DFT results

Calculations on holes in the valence band of Ca2Nb2O7 (space group C2/m) with HSE06 with spin–orbit coupling yield a (S²σ/τ)_max at room temperature of 22 ×10¹⁰ W/(m K² s), a (S²σ/τ)_max at T = 600 K of 31 ×10¹⁰ W/(m K² s) and a (S²σ/τ)_max at T = 900 K of 32 ×10¹⁰ W/(m K² s).
With r²SCAN, we obtain for CaMnSn (space group P4/nmm) a magnitude of the Mn quadrupole coupling constant of 3.77 MHz, a highest ν_NQR(Mn) of 1.13 MHz, a principal component of the electric field gradient at the tin site of 1.83 ×10²¹ V/m² and a (Vxx − Vyy)/Vzz at the Sn site of 0.00.
With HSE, we obtain for La4AsNSe2 (space group P2/m) a theoretical band gap of 0.0 eV.
Calculations on UWO6 (space group P2_1/c) with r2SCAN+U yield a volume of 17 Å³/atom.